With r²SCAN, we obtain for NiMgCa2Sr in P4/mmm an energy above hull of 97 meV/atom, a cohesive energy of 2.46 eV/atom, a states at Fermi level of 0.57 per eV per atom, an unenhanced Sommerfeld coefficient of 6.65 mJ/(mol K²) and a density of 2.63 g/cm³.
With r²SCAN, we obtain for Mg2AmH6 in P4/mmm an energy above hull of 0.0 meV/atom, a cohesive energy of 2.57 eV/atom, a states at Fermi level of 0.03 per eV per atom, an unenhanced Sommerfeld coefficient of 0.63 mJ/(mol K²), a density of 4.56 g/cm³ and a formation energy with spin-orbit coupling of -0.370 eV/atom.
With r²SCAN, we obtain for Mo2WNb3 in Imma an energy above hull of 10 meV/atom, a cohesive energy of 6.52 eV/atom, a states at Fermi level of 0.56 per eV per atom, an unenhanced Sommerfeld coefficient of 7.86 mJ/(mol K²), a density of 10.83 g/cm³ and a formation energy with spin-orbit coupling of -0.094 eV/atom.
Calculations on MoRe2S4Se2 in P-6m2 with PBEsol+DMFT yield an electronic heat capacity coefficient γ of 15.561 mJ/(mol K²).
Calculations on melt-quenched amorphous Te0.6Ge0.28Se0.12 with r2SCAN+rVV10 (remark: a learned potential made the glass) yield a vibrational entropy at 300 K of 5.57 k_B per atom and a zero-point energy of 21.4 meV/atom.
With PBEsol+DMFT, we obtain for NbW in Cmmm an electronic heat capacity coefficient γ of 2.852 mJ/(mol K²).
Calculations on Cu6Sn5 with 2/10 substitution of Sn atoms by Zn with r²SCAN yield a volume change on forming from the elements of -4.11 %, a heat of formation of -0.0349 eV/atom and an energy above competing phases of 0.023 eV/atom.
With r²SCAN, we obtain for Al4AuGdGe2 in R-3m an energy above hull of 0.0 meV/atom, a cohesive energy of 4.20 eV/atom, a states at Fermi level of 0.19 per eV per atom, an unenhanced Sommerfeld coefficient of 3.60 mJ/(mol K²), a density of 6.33 g/cm³ and a formation energy with spin-orbit coupling of -0.524 eV/atom.
Calculations on GaCr4S8 in F-43m with r²SCAN yield an energy above hull of 13 meV/atom, a cohesive energy of 4.06 eV/atom, a states at Fermi level of 0.72 per eV per atom, an unenhanced Sommerfeld coefficient of 22.0 mJ/(mol K²) and a density of 3.68 g/cm³.
With r2SCAN+rVV10, we obtain for CaZn3Sb3 in P63/m an energy above hull of 142 meV/atom, a cohesive energy of 2.50 eV/atom, a states at Fermi level of 0.41 per eV per atom, an unenhanced Sommerfeld coefficient of 6.79 mJ/(mol K²), a density of 4.93 g/cm³ and a formation energy with spin-orbit coupling of -0.273 eV/atom.
Calculations on Al2Ga2Sr3 in C2/m with r²SCAN yield an energy above hull of 63 meV/atom, a cohesive energy of 2.97 eV/atom, a states at Fermi level of 0.47 per eV per atom, an unenhanced Sommerfeld coefficient of 7.70 mJ/(mol K²) and a density of 3.62 g/cm³.
With r²SCAN, we obtain for FeZr4Se in Pnma an energy above hull of 78 meV/atom, a cohesive energy of 5.49 eV/atom, a states at Fermi level of 0.74 per eV per atom, an unenhanced Sommerfeld coefficient of 10.38 mJ/(mol K²) and a density of 7.07 g/cm³.
With PBEsol+DMFT, we obtain for Ga2Ir3V in P4/mmm (at 5 GPa) an electronic heat capacity coefficient γ of 7.986 mJ/(mol K²).
With PBEsol+DMFT, we obtain for Ruddlesden–Popper V2Sr3O7 in I4/mmm an electronic heat capacity coefficient γ of 15.94 mJ/(mol K²).
With r²SCAN, we obtain for BaVO6P in P2_1/c a vibrational entropy (50 K) of 16.2 J/(mol K), a vibrational entropy (100 K) of 49.5 J/(mol K), a vibrational entropy (200 K) of 116.1 J/(mol K), a vibrational entropy (298 K) of 171.0 J/(mol K), a vibrational entropy (600 K) of 296.1 J/(mol K) and a vibrational entropy (1000 K) of 401.4 J/(mol K).
Calculations on PdCuTlF5 in Imma with r²SCAN yield an energy above hull of 21 meV/atom, a cohesive energy of 3.52 eV/atom, a states at Fermi level of 0.15 per eV per atom, an unenhanced Sommerfeld coefficient of 2.80 mJ/(mol K²), a density of 6.30 g/cm³ and a formation energy with spin-orbit coupling of -1.691 eV/atom.